Computed values

CrPt5 (P4/mmm), +0.5% biaxial strain in the (001) plane / PBEsol+DMFT / electronic specific-heat coefficient γ: 27.960 mJ/(mol K²)